First-principles data

Crystal & Space group & Case & Method & E$_{vac}$ − E$_{VBM}$ [eV] \\
\hline
K$_{2}$PdS$_{8}$O$_{26}$ & P$\bar{1}$, triclinic & (001) face, O termination above O and K, from the bulk band edges & HSE06 & 8.05 \\
MnAlSi & I4mm, tetragonal & (110) face, MnAlSi termination above MnAlSi, from the bulk band edges & r2SCAN & 4.37 \\
MgCl$_{2}$·H$_{2}$O & Pnma, orthorhombic & (102) face, a half-occupied layer of Cl termination above Cl, from the bulk band edges & HSE06 & 8.93 \\
Ba$_{2}$W$_{3}$O$_{10}$ & C2/m, monoclinic & (001) face, a half-occupied layer of O termination above WO$_{2}$, from the bulk band edges & r2SCAN+U & 4.96 \\
Sr$_{3}$LaP$_{3}$ & P2$_{1}$3, cubic & (100) face, a half-occupied layer of P termination above SrLa, from the bulk band edges & HSE06 & 3.77 \\
BaAu$_{2}$S$_{2}$ & I4$_{1}$/amd, tetragonal & (103) face, a half-occupied layer of Au termination above S, from the bulk band edges & HSE06 & 5.31 \\
BaSr$_{2}$GaO$_{4}$F & I4/mcm, tetragonal & (112) face, a half-occupied layer of Ba$_{2}$Sr$_{2}$O$_{2}$ termination above 2 O, from the bulk band edges & HSE06 & 3.95 \\
Li$_{2}$ZnSiTe$_{4}$ & I$\bar{4}$2m, tetragonal & (101) face & r2SCAN & 4.94 \\
FrNaH$_{2}$ & P4/nmm, tetragonal & (100) face, 4.5 Å slab & PBEsol & 3.81 \\
Zn$_{5}$SSe$_{2}$Te$_{2}$ & I$\bar{4}$m2, tetragonal & (100) face, 6.1 Å slab & HISS+SOC & 5.87 \\
RbTeO$_{3}$ & C2/c, monoclinic & (11$\bar{2}$) face & r2SCAN & 4.47 \\
Y3BiO3 & C2/m & (001) surface, ending in Y over O, from the bulk band edges & r2SCAN & 2.09 \\